Simulation summary

formula, method, mean Hubbard parameter U for the p states of the most electronegative anion (ACBN0) [eV]
CdI2-type ZrSe₂, PBEsol with ACBN0's U's, 4.6